Computed values

| formula | symmetry | case | method | CIELAB red–green component | CIE b* | CIELAB chroma C*ab | α_sol (flat surface) [%] | T_vis (daylight, 10 nm thick film) [%] | hyperbolic bandwidth [eV] |
|---|---|---|---|---|---|---|---|---|---|
| HfSBr | R3m, rhombohedral | wavelength: 633, thickness: 10 | r2SCAN | -2 | -9 | 10 | 73 | 80 | 0.68 |